## CsIn2 (Imma)
HSE06 hybrid DFT results
cell volume (Z = 4): 446.2 Å³

## AgCd2GaS4 (Pmn21)
HSE06 hybrid DFT results
unit cell volume: 378.7 Å³
number of atoms in the cell: 16

## YScF6 (P-3m1)
DFT (PBE) results
volume of the unit cell (8 atoms): 109.6 Å³

## ZrCuIn (P63mc)
mBEEF results
unit-cell volume (Z = 2): 112.8 Å³

## wurtzite-kesterite Ag2ZnSiS4
MACE-MPA-0+D3(BJ) (machine-learned potential) results
cell volume V (Z = 2): 328.8 Å³

## KBaSrLa3Ca6 (I4mm)
DFT (PBEsol) results
volume of the unit cell (24 atoms): 1034 Å³

## 3R-moly disulfide (R3m)
GFN1-xTB (tight binding) results
remark: doubtful: it relaxed to a cell whose proportions differ from the given one's by over 8%
volume of the conventional unit cell (hexagonal axes): 160.1 Å³
number of formula units Z: 3
volume per atom: 17.79 Å³

## Co4Rh4Si (I4/mmm)
r2SCAN meta-GGA results
volume of the conventional unit cell (18 atoms): 224.5 Å³

## LaFe2Si2 (I4/mmm)
HSE06 hybrid DFT results
cell volume V: 160.8 Å³
number of atoms in the cell: 10

## Mg3Pt2PdGa3 (P-62m)
r2SCAN meta-GGA results
unit cell volume: 151.2 Å³
number of atoms in the cell: 9

## CoPdNiSi6 (P3m1)
r2SCAN meta-GGA results
unit cell volume: 123.0 Å³
number of formula units Z: 1

## LiMg2SbTe (P3m1)
r2SCAN+rVV10 results
unit cell volume (5 atoms): 125.1 Å³